First-principles data

formula & symmetry & system & method & electron mobility μ_e at 300 K along the second-highest-mobility axis (AMSET) [cm²/(V s)] & fraction of electron scattering due to polar phonons in the pure crystal at 300 K [%] & polar optical phonon scattering rate of electrons in the pure crystal at 300 K [per ps] & AMSET n-type conductivity at 300 K for n = 10¹⁹ cm⁻³ [S/cm] \\
\hline
B2O3 & Pbcn & temperature: 300, bands: hse06, carriers: electrons, doping: 19 & AMSET (r2SCAN's bands fitted to HSE06's, with spin-orbit coupling) & 519 & 49 & 3.0 & 128 \\